DFT results

1. monoclinic KP2Pd2 in C2/m, monoclinic: r2SCAN meta-GGA DOS at the Fermi level 0.27 per eV per atom
2. orthorhombic AgGe2Sr in Pnma, orthorhombic: r2SCAN meta-GGA DOS at the Fermi level 0.26 per eV per atom
3. monoclinic Fe2Pd8Ti in C2/m, monoclinic: r2SCAN meta-GGA DOS at the Fermi level 0.54 per eV per atom
4. orthorhombic Al4GaZn in Cmcm, orthorhombic: r2SCAN meta-GGA DOS at the Fermi level 0.35 per eV per atom
5. Ti3Pd6Sn in P-1: r2SCAN meta-GGA DOS at the Fermi level 0.57 per eV per atom
6. SrCaLa2Se4 in P2/m: r²SCAN+rVV10 DOS at the Fermi level 0.43 per eV per atom
7. orthorhombic Hf3Zn5 in Cmcm, orthorhombic: r2SCAN meta-GGA DOS at the Fermi level 0.51 per eV per atom
8. BaCa2Au in Immm: r2SCAN meta-GGA DOS at the Fermi level 0.82 per eV per atom
9. Y6SbTe3Se2 in C2/m: r²SCAN+rVV10 DOS at the Fermi level 0.43 per eV per atom
10. orthorhombic InSn3 in Immm, orthorhombic: r2SCAN meta-GGA DOS at the Fermi level 0.41 per eV per atom
11. tetragonal IrMn4Zr5 in P4/mmm, tetragonal: r2SCAN meta-GGA DOS at the Fermi level 0.83 per eV per atom
12. Y2RuB6 in Pbam: r2SCAN meta-GGA DOS at the Fermi level 0.085 per eV per atom